W2MoS5Se (Cm) by SevenNet-0+D3(BJ) (machine-learned potential) => unit cell volume (Z = 2) 318.1 Å³, volume per atom 17.67 Å³